Simulation summary

At the r2SCAN+U+rVV10 level, Mn₂Si₄O₁₁ [P1̄] shows a cell volume of 231.2 Å³ and a number of atoms in the cell of 17. According to HSEsol, Ni₂TaHf₃ [Fmm2] has a cell volume (24 atoms) of 399.9 Å³. At the r2SCAN level, NaMoRe2O6 [P-1] shows a cell volume (Z = 6) of 662.4 Å³. According to r2SCAN+U, NiMg₂SbO₆ [P2₁/m] has a cell volume of 202.0 Å³, a number of formula units Z of 2 and a volume per atom of 10.10 Å³. According to r2SCANh, Pd2Ga [Pnma] has a cell volume of 174.4 Å³, a number of formula units Z of 4 and a volume per atom of 14.53 Å³. At the PBEsol level, Ge₃SnSi₂N₈ [Pm] shows a cell volume of 173.5 Å³ and a number of atoms in the cell of 14. At the AM05 level, roquesite (InCuS₂) shows a cell volume of 334.2 Å³, a number of formula units Z of 4 and a volume per atom of 20.89 Å³. According to PBEsol, MoW₂Ge₂Si₄ [Fmm2] has a cell volume of 500.3 Å³ and a number of formula units Z of 4.